According to r²SCAN, a NbY/amorphous ZrO<sub>2</sub> gate stack (remark: a learned potential made the glass) has a Φ<sub>m</sub> of the separated electrode of 3.098 eV and a work of separation with slabs frozen at the interface geometry of 4.156 J/m².
According to r²SCAN, a crystalline Ir<sub>3</sub>Cr/amorphous HfO<sub>2</sub> gate stack (remark: a learned potential made the glass) has a Φ<sub>m</sub> of the separated electrode of 5.318 eV and a work of separation with slabs frozen at the interface geometry of 1.919 J/m².
According to r²SCAN, crystalline MoNbN2 on amorphous ZrO2 with 2 O/nm² between them (remark: a learned potential made the glass) has a Φ<sub>m</sub> of the separated electrode of 5.157 eV and a work of separation with slabs frozen at the interface geometry of 3.963 J/m².